We ran r2SCAN + spin-orbit coupling on MgCd4Te5 (magnesium cadmium telluride) (I-4m2, No. 119) and found that its intrinsic electron or hole concentration at 900 K is 8.3e+15 cm⁻³. We ran RPBE on Ti4N5 (titanium nitride) (P-1, No. 2) (slab: large) and found that its ΔE_Cl (RPBE) is -0.85 eV.